Ti2Ni2GeSi [R3m] by LDA -> unit cell volume (hexagonal axes, 18 atoms) 250.0 Å³
Mn<sub>3</sub>Fe<sub>2</sub> [P4/mmm, #123] by r²SCAN (remark: doubtful: it relaxed to a cell whose proportions differ from the given one's by over 8%) -> unit cell volume (Z = 2) 133.9 Å³
Mn<sub>2</sub>Ir<sub>5</sub>CuSi<sub>2</sub> [Pbam, #55] by PBE -> unit cell volume 288.2 Å³, number of atoms in the cell 20
BaSn<sub>3</sub> [R-3m, #166] by r²SCAN -> unit cell volume (hexagonal axes) 1145 Å³, number of formula units Z 9